DFT results

r2SCAN+rVV10 shifted to the HSE06 gap gives AcLi2PuSe4 (space group P2/m, No. 10) a theoretical absorption onset energy minus bandgap of 0.36 eV, a photon energy hν at the 10 per micron onset of direct absorption of 2.73 eV, a direct-transition absorption coefficient α(589 nm) of 0.00 per μm and an ideal solar cell efficiency η (thickness L = 0.5 μm, direct absorption) of 9.0 %. DFT-r2SCAN gives CaDy3Mn4Si4 (space group P4mm, No. 99) a rigidity modulus of 57 GPa and an E-modulus of 138 GPa. DFT-HSE06 gives 36H-carborundum (biaxial ε∥ = +1%, (0001) plane) a theoretical lowest direct band-gap energy E_dir of 3.925 eV. In the lab, unstrained SiC (3C, F-43m) shows a smallest direct gap of 6.0 eV (298 K). DFT-r2SCAN predicts that B4RhY (space group I4/mmm, No. 139) has a colour parameter L* of 75, a CIE 1976 a* coordinate of -1, a colour coordinate b* of 6 and a chroma in the CIE L*a*b* colour space of 6.